Task: estimate the PET-OMat-S (machine-learned potential) result for Sr2Cu2Cr2TeS5 (#6).
Answer: volume of the unit cell 249.4 Å³ and number of formula units Z 1